At the r2SCAN+U level, Y2Cu2O5 (Pnma) shows a lead of the lowest order, collinear or not, over parallel spins of 42 meV per magnetic atom.